Computed values

Zr$_{3}$Sr$_{2}$O$_{8}$ (C2/m), O-site N (N$_\text{O}$), Wyckoff site 4i, x = 0.1, y = 0, z = 0.41; r2SCAN with HSE06 band edges (remark: further charges may be stable); emission linewidth at 300 K for electron capture by the 0 charge state 0.71 eV